* Mo<sub>5</sub>W<sub>4</sub> in I4/mmm: r2SCAN total magnetic moment per formula unit 0.00 μB
* AlCuTi in Cmcm: PBE magnetic moment per formula unit 1.08 μB
* Al<sub>2</sub>BeN<sub>4</sub>Si in I-42m: r2SCAN magnetic moment 0.00 μB/formula unit
* triiron boride (Fe<sub>3</sub>B) in I-42m: BLYP total spin moment 5.20 μB/formula unit
* V3Ir3Ge2Si in P-62m: r2SCAN (remark: another spin order may be lower) total spin moment 5.91 μB per formula unit
* Ba3CaIr2O9 in P-3m1: r2SCAN (remark: the magnetic order is undecided) net magnetic moment 4.00 μB per formula unit
* ScPO4·2H2O in P21/c: r2SCAN net magnetic moment 0.00 μB per formula unit
* ClErS in Pmmn: r2SCAN+rVV10 (remark: 4f moments left out) total spin moment 0.00 μB per formula unit